Computed values

When Ba2Rh2Zn in R-3m is calculated with PBEsol, the cell volume (hexagonal axes) is 479.8 Å³ and the number of formula units Z is 3.
We ran r²SCAN on Ni5GeP in P4/mmm, #123 and found that its cell volume is 78.82 Å³, its number of formula units Z is 1 and its volume per atom is 11.26 Å³.
We ran PBE on Ba2Pt2Cd in Immm and found that its cell volume (Z = 2) is 279.3 Å³.
When MgIr4Zn2Ga in P4/mmm, #123 is calculated with HSE06, the cell volume (8 atoms) is 110.7 Å³.
We ran rev-vdW-DF2 on Li3(O2)F in P63/mmc, #194 and found that its cell volume is 99.72 Å³ and its number of atoms in the cell is 12.
When NaBiNb2S4 in R-3m, #166 is calculated with LDA, the cell volume (hexagonal axes, 24 atoms) is 452.6 Å³.
When In5B3N8 in Cmm2, #35 is calculated with PET-MAD-S 1.6 (machine-learned potential), the cell volume (Z = 2) is 360.6 Å³.
We ran r2SCAN+D4 on Bi2S3 in P-3m1, #164 and found that its cell volume is 133.5 Å³, its number of atoms in the cell is 5 and its volume per atom is 26.69 Å³.
When LiNiGa in P-3m1, #164 is calculated with r²SCAN, the cell volume (Z = 2) is 72.30 Å³.
When ordered In0.75Al0.25As in Cm, #8 is calculated with CHGNet 0.3.0 (machine-learned potential), the cell volume (16 atoms) is 445.7 Å³ and the volume per atom is 27.86 Å³.
When Sn3GeTe4 in Fmmm is calculated with r²SCAN, the cell volume is 988.4 Å³, the number of formula units Z is 4 and the volume per atom is 30.89 Å³.
We ran PBEsol on BeZnSnPbAs4 in I-4, #82 and found that its cell volume (16 atoms) is 383.3 Å³.
We ran LDA on Pt2Ga in P-62m, #189 and found that its cell volume (9 atoms) is 130.1 Å³.
We ran MACE-MPA-0 (machine-learned potential) on LaB3O6 in C2, #5 and found that its cell volume (Z = 2) is 245.8 Å³ and its volume per atom is 12.29 Å³.
When CrCdInF6 in P312, #149 is calculated with LDA (remark: doubtful: it relaxed to a cell whose proportions differ from the given one's by over 8%), the cell volume is 142.6 Å³, the number of atoms in the cell is 9 and the volume per atom is 15.84 Å³.
When Hg2Zn3Se2Te3 in R3m, #160 is calculated with PET-OMAD-S (machine-learned potential), the cell volume (hexagonal axes) is 847.1 Å³ and the number of formula units Z is 3.
We ran MACE-MPA-0 (machine-learned potential) on Pd5AuC2 in C2 and found that its cell volume is 221.4 Å³ and its number of atoms in the cell is 16.
We ran HSE06 on Rb2CdPbTe4 in I-42m, #121 and found that its cell volume is 609.3 Å³ and its number of formula units Z is 2.
When ordered LaGe0.25Si0.75 in Pmm2, #25 is calculated with r²SCAN, the cell volume (8 atoms) is 209.5 Å³ and the volume per atom is 26.19 Å³.
We ran PBEsol on Sn3CoNi12 in P4/mmm, #123 and found that its cell volume (Z = 1) is 191.2 Å³.
We ran HSEsol on AcB3C3 in Pm-3n, #223 and found that its cell volume (14 atoms) is 120.8 Å³.
We ran PBE on CrS in P42/mmc and found that its cell volume is 77.76 Å³ and its number of atoms in the cell is 4.
We ran HSE06 on cubic Rb2SiF6 and found that its cell volume is 625.3 Å³, its number of formula units Z is 4 and its volume per atom is 17.37 Å³.
We ran PET-OMat-S (machine-learned potential) on wurtzite AlN in P63mc and found that its cell volume is 42.53 Å³, its number of formula units Z is 2 and its volume per atom is 10.63 Å³.
We ran r2SCAN+D4 on Bi4O4Se3 in I4mm, #107 and found that its cell volume (Z = 2) is 600.2 Å³ and its volume per atom is 27.28 Å³.
We ran PBEsol on L12 MnPd3 in Pm-3m and found that its cell volume (Z = 1) is 57.37 Å³.
When MgPdCuGa in F-43m, #216 is calculated with MACE-MPA-0 (machine-learned potential), the cell volume is 238.2 Å³ and the number of formula units Z is 4.
When CaCuO2 in P4/mmm is calculated with r2SCAN+U+rVV10, the cell volume (Z = 1) is 46.16 Å³ and the volume per atom is 11.54 Å³.
When NbSn2PtSe8 in P2/m is calculated with r2SCAN+D3(BJ), the cell volume is 296.8 Å³ and the number of atoms in the cell is 12.
When B4N3As in Cm, #8 is calculated with GFN1-xTB (tight binding), the cell volume (Z = 2) is 123.9 Å³.
When CaMg5Cu2 in Immm is calculated with PET-MAD-S 1.6 (machine-learned potential), the cell volume is 347.2 Å³ and the number of formula units Z is 2.
When Y6ScAlN8 in P2/m is calculated with HSE06, the cell volume (16 atoms) is 213.4 Å³.